Calculated properties

formula & symmetry & functional & result & experiment \\
\hline
SrCoOSe & P6$_3$mc, #186 & r²SCAN & distance to the convex hull 23 meV atom⁻¹; atomization energy per atom 4.73 eV atom⁻¹; ρ 5.01 g/cm³ & - \\
kesterite Cu$_2$BeSnSe$_4$ & - & r²SCAN & distance to the convex hull 18 meV atom⁻¹; atomization energy per atom 3.60 eV atom⁻¹; ρ 5.50 g/cm³; energy of formation including the spin-orbit interaction -0.481 eV atom⁻¹ & - \\
MgCd$_3$(CO$_3$)$_4$ & R$\bar{3}$, #148 & r²SCAN & distance to the convex hull 2 meV atom⁻¹; atomization energy per atom 5.16 eV atom⁻¹; ρ 4.59 g/cm³ & - \\
C$_9$H$_6$Cd$_2$Cl$_3$N$_7$ & P2$_1$, #4 & r2SCAN+rVV10 & distance to the convex hull 222 meV atom⁻¹; atomization energy per atom 4.74 eV atom⁻¹; ρ 2.56 g/cm³ & - \\
K$_2$ZrF$_6$ & C2/c, #15 & r²SCAN & distance to the convex hull 0.0 meV atom⁻¹; atomization energy per atom 5.10 eV atom⁻¹; ρ 3.64 g/cm³ & density 3.48 g/cm³ (monoclinic, 293 K) \\
C$_9$H$_6$F$_3$NOS & P2$_1$, #4 & r2SCAN+rVV10 & distance to the convex hull 281 meV atom⁻¹; atomization energy per atom 5.04 eV atom⁻¹; ρ 1.70 g/cm³ & - \\
TlCuTc2O8 & C2/m & r²SCAN & distance to the convex hull 7 meV atom⁻¹; atomization energy per atom 4.80 eV atom⁻¹; ρ 5.02 g/cm³; energy of formation including the spin-orbit interaction -1.352 eV atom⁻¹ & - \\
spinel Zr$_3$N$_4$ & - & r²SCAN & distance to the convex hull 43 meV atom⁻¹; atomization energy per atom 6.94 eV atom⁻¹; ρ 5.74 g/cm³ & Zr3N4 (phase not stated): density 5.9 g/cm³ \\
K$_2$TlInBr$_6$ & R3, #146 & r2SCAN+rVV10 & distance to the convex hull 33 meV atom⁻¹; atomization energy per atom 2.94 eV atom⁻¹; ρ 4.08 g/cm³; energy of formation including the spin-orbit interaction -1.350 eV atom⁻¹ & - \\
PtGeS$_4$ & C2/m, #12 & r2SCAN+rVV10 & distance to the convex hull 12 meV atom⁻¹; atomization energy per atom 4.18 eV atom⁻¹; ρ 5.61 g/cm³; energy of formation including the spin-orbit interaction -0.432 eV atom⁻¹ & - \\
C$_{30}$H$_{32}$N$_2$ & P$\bar{1}$, #2 & r2SCAN+rVV10 & distance to the convex hull 152 meV atom⁻¹; atomization energy per atom 4.96 eV atom⁻¹; ρ 1.24 g/cm³ & - \\
orthorhombic NH$_4$MnF$_3$ perovskite & - & r2SCAN+U & distance to the convex hull 0.0 meV atom⁻¹; ρ 2.85 g/cm³ & NH4MnF3 (cubic perovskite, Pm-3m): density 2.76 g/cm³ (pycnometry) \\
C$_2$H$_6$O$_2$S & Cmcm, #63 & r2SCAN+rVV10 & distance to the convex hull 149 meV atom⁻¹; atomization energy per atom 3.96 eV atom⁻¹; ρ 1.59 g/cm³ & - \\
Tl$_4$BiSc$_3$Te$_8$ & R$\bar{3}$m, #166 & r2SCAN+rVV10 & distance to the convex hull 8 meV atom⁻¹; atomization energy per atom 3.68 eV atom⁻¹; ρ 7.04 g/cm³; energy of formation including the spin-orbit interaction -0.836 eV atom⁻¹; Fermi-level DOS including spin-orbit effects 0.03 per eV per atom & - \\
PbCoPaO5 & C2/c & r2SCAN+U & distance to the convex hull 145 meV atom⁻¹; ρ 7.56 g/cm³; energy of formation including the spin-orbit interaction -2.312 eV atom⁻¹ & - \\
La2In & Cmcm & r²SCAN & distance to the convex hull 58 meV atom⁻¹; atomization energy per atom 3.86 eV atom⁻¹; ρ 6.85 g/cm³ & - \\